LiCu3TiTe4 (P-43m), neutral Cu vacancy, 36-atom cell, from the pure elements by LDA (remark: doubtful: it includes the strain energy of another functional's geometry) -> energy of formation 0.56 eV
BeCdSi2Bi4 (I-4, No. 82) by HSE -> cell volume per atom 30.1 A^3/atom
V3RhIr2 (P4/mmm) by r²SCAN -> cell volume per atom 13.7 A^3/atom
Na2SnF6 (P42/mnm), at 300 K by r²SCAN -> frequency at 50% cumulative lattice thermal conductivity for 100 nm grains 52 1/cm, frequency at 90% cumulative lattice thermal conductivity for 100 nm grains 207 1/cm
Ti2Co3Ni3 (Pmmm) by r²SCAN -> ρ_calc 8.13 g/cm^3, ΔE vs. competing phases 24 meV/atom, cohesive energy Ec 5.00 eV per atom, density of states at the Fermi level 0.32 per eV per atom
IrTeBr (P3m1, No. 156) by PET-MAD-S 1.6+D3(BJ) (machine-learned potential) -> polycrystalline shear modulus in the Voigt-Reuss-Hill approximation 21.60 GPa, polycrystalline Young's modulus (Hill) 54.84 GPa, C11 105.4 GPa, C12 35.58 GPa, C13 16.82 GPa, C33 45.22 GPa
NiPtAu2 (P2/m, No. 10) by LDA -> average DOS within approximately ±0.4 eV of the Fermi level 1.220 states/eV per atom, spin polarization P close to the Fermi level -27.36 %, maximum local spin moment 0.367 Bohr magnetons
Cmcm Hf3AlN(001) on R-3m CuAlO2(11-20) by r2SCAN+rVV10 (remark: this method failed a lab check: work of separation) -> work of separation 1.90 J/m2
Ag3Cu3P2S8 (P1, No. 1) by r²SCAN -> elastic tensor component C24 -0.3 GPa, elastic tensor component C25 0.2 GPa, elastic tensor component C26 0.9 GPa, elastic tensor component C34 1.6 GPa, elastic tensor component C35 1.2 GPa, elastic tensor component C36 0.0 GPa
MnCr2TaO8 (Cmmm) by r2SCAN+U shifted to the HSE06 gap -> calculated offset of the absorption onset above the band gap 0.00 eV, direct optical absorption onset E_onset at 10 μm⁻¹ 1.02 eV, linear absorption coefficient (direct transitions, 589 nm) 4.3 per μm, ideal PCE at 0.5 μm absorber thickness (direct transitions only) 31.5 %
film of GaAs(110) on NaInSe2(10-14) by r2SCAN+rVV10 with HSE06 band edges -> hole barrier from GaAs into NaInSe2 1.61 eV, electron barrier from NaInSe2 into GaAs 1.13 eV
Ba2Ga2Sn3 (C2/m, No. 12) by r²SCAN -> electronic density of states at the Fermi level N(EF) 0.34 per eV per atom
Mg3Cu2Hg2P4 (P-3m1, No. 164) by HSE (remark: doubtful: it includes the strain energy of another functional's geometry) -> formation enthalpy -0.22 eV per atom
Ca3Ga2P4 (C2/c, No. 15), holes by r2SCAN + SOC -> thermoelectric power at 600 K and a carrier density of 1e+18 cm⁻³ 471 μV/K, thermoelectric power at 600 K and a carrier density of 1e+19 cm⁻³ 278 μV/K, thermoelectric power at 600 K and a carrier density of 1e+20 cm⁻³ 117 μV/K
K3NaHg2F9 (P-3m1, No. 164) by r²SCAN -> K 3p orbital occupancy per atom 6.0, K 3p-band center vs. EF (occupied states) -11.69 eV, Hg 5d orbital occupancy per atom 9.7, Hg 5d-band center vs. EF (occupied states) -4.87 eV, F 2p orbital occupancy per atom 5.7, F 2p-band center vs. EF (occupied states) -2.67 eV
SrAu4Sn (F-43m) by r²SCAN -> cell volume per atom 21.5 A^3/atom